Compound; Symmetry; Method; Magnetic moment per atom [μB per atom]
TiMnFeSn; F-43m; DFT (r2SCAN); 1.22
K2BaSb2; R-3m; HSE06+D3; 0.00